- triclinic ordered Ag2ZnSn0.5Si0.5O4 (P1), biaxially strained by -2.4% in the (100) plane, cell otherwise fixed: GW (G0W0 from r²SCAN) theoretical Eg 1.44 eV
- orthorhombic ordered Cd0.8Hg0.2Se0.2Te0.8 (Imm2): PET-MAD-S 1.6+D3(BJ) (machine-learned potential) lowest Γ-point phonon frequency excluding acoustic modes (imaginary reported as negative) 17.12 1/cm
- rhombohedral Ba2Ca2Zn3As3F5 (R-3m): r2SCAN volumetric mass density 4.89 g cm⁻³, energy above the convex hull of competing phases 73 meV/atom, E_coh 4.18 eV atom⁻¹
- Fe0.37Ni0.36Cr0.05Si0.1B0.12 metallic glass: r2SCAN (remark: a learned potential made the glass; some cells are partly ordered) specific mass 7.47 g cm⁻³